Calculated properties

With PBEsol, we obtain for orthorhombic PbHfS3 (Pnma) a unit cell volume of 448.9 Å³ and a number of formula units Z of 4.
Calculations on hexagonal Hf2NiAs2 (P63/mmc) with r2SCAN yield a volume of the conventional unit cell of 170.0 Å³ and a number of atoms in the cell of 10.
With PBE, we obtain for orthorhombic MgSiN2 a unit cell volume of 173.8 Å³ and a number of formula units Z of 4.
Calculations on monoclinic RaSeS (C2/m) with r²SCAN+rVV10 yield a conventional cell volume (Z = 4) of 379.4 Å³.
With r²SCAN+rVV10, we obtain for triclinic WMoTeSe3 (P1) a unit-cell volume (12 atoms) of 263.5 Å³ and a volume per atom of 21.96 Å³.
With r2SCAN, we obtain for monoclinic Cs2PbW2MoO12 (C2) a volume of the unit cell (36 atoms) of 581.0 Å³.
With PET-OMat-S (machine-learned potential), we obtain for orthorhombic CoNi3B2 (Fmm2) a volume of the conventional unit cell (Z = 4) of 208.5 Å³.
Calculations on monoclinic Fe2Ni3 (C2/m) with r2SCAN yield a unit cell volume of 110.8 Å³, a number of atoms in the cell of 10 and a volume per atom of 11.08 Å³.
Calculations on tetragonal La2W4SiGe3C2 (I4mm) with PET-OMAD-S (machine-learned potential) yield a volume of the unit cell (24 atoms) of 397.4 Å³.
Calculations on KMnFeS3 (C2221) with r²SCAN+rVV10 yield a volume of the conventional unit cell (24 atoms) of 549.1 Å³ and a volume per atom of 22.88 Å³.
With r²SCAN+D3(BJ), we obtain for orthorhombic LiCH3Se3 (Pna21) a conventional cell volume of 662.0 Å³ and a number of formula units Z of 4.
With PBE, we obtain for orthorhombic Cs3NbTe4 (Cmc21) a volume of the unit cell of 1622 Å³, a number of atoms in the cell of 32 and a volume per atom of 50.69 Å³.